We ran r²SCAN with HSE06 band edges on the Va_P defect in AlAgP2S6 (space group Fdd2) and found that its (-/0) charge transition level above the VBM is 1.68 eV and its (-/0) charge transition level below the CBM is 1.48 eV.
We ran r²SCAN shifted to the HSE06 gap on Na7O2Br3 (space group I4/mmm) and found that its static index of refraction (electronic only) is 1.67, its electronic part of the relative permittivity (ε_el) is 2.78, its refractive index at 589 nm is 1.71, its double refraction at long wavelengths is 0.001, its optical anisotropy Δn (589 nm) is 0.000 and its V_d is 23.
When P31c Ge3N4(10-10) on Fm-3m GeTe(110) is calculated with r²SCAN+rVV10, the ideal work of separation is 1.65 J m-2, the shortest interfacial contact distance is 1.83 Å and the interface dipole potential step ΔV is 0.28 eV.
We ran r²SCAN, from the Fermi surface on CaAg2Al (space group Pnma) and found that its average plasma frequency is 3.32 eV.
When Ga2RuY (space group P21/m) is calculated with r2SCAN, the stiffness matrix element C44 is 61.0 GPa, the stiffness matrix element C55 is 42.5 GPa, the stiffness matrix element C66 is 61.3 GPa, the stiffness matrix element C15 is -2.9 GPa, the stiffness matrix element C25 is 7.4 GPa and the stiffness matrix element C35 is -1.5 GPa.
We ran r²SCAN+rVV10 with HSE06 band edges on orthorhombic MgB7 (011) with a trigonal GeO2 (10-10) overlayer and found that its VBO (GeO2 − MgB7) is -3.50 eV and its CBO (GeO2 − MgB7) is -0.219 eV.
We ran r2SCAN on InAu2Lu (space group Fm-3m) and found that its d_NN(Au–In) is 2.97 Å and its d_NN(Lu–Au) is 2.97 Å.
When La2Pd5P2 (space group P4/mmm) is calculated with r2SCAN, the density of states at the Fermi level is 0.23 per eV per atom.